DFT results

We ran r2SCAN on Ba2MgAg6Ga (space group R-3m) and found that its volume of the conventional unit cell (hexagonal axes, 30 atoms) is 777.3 Å³.
We ran PBEsol on HfScB4 (space group #71) and found that its volume of the conventional unit cell is 117.2 Å³, its number of formula units Z is 2 and its volume per atom is 9.768 Å³.
When CaRuCu (space group Imma) is calculated with r2SCAN, the volume of the conventional unit cell is 205.2 Å³ and the number of atoms in the cell is 12.
When CoAlO3 (space group #148) is calculated with PET-MAD-S 1.6 (machine-learned potential), the volume of the conventional unit cell (hexagonal axes, Z = 6) is 255.2 Å³.
We ran r2SCAN on Li4CdGe2S7 (space group #9) and found that its volume of the conventional unit cell (Z = 4) is 1172 Å³ and its volume per atom is 20.92 Å³.
We ran r2SCAN on LaSeS (space group #129) and found that its volume of the conventional unit cell (6 atoms) is 145.4 Å³.
We ran LDA on AlFe2Si (space group #225) and found that its volume of the conventional unit cell (16 atoms) is 165.6 Å³ and its volume per atom is 10.35 Å³.
When Ni5Ga (space group #12) is calculated with r2SCAN, the volume of the conventional unit cell (Z = 2) is 130.8 Å³ and the volume per atom is 10.90 Å³.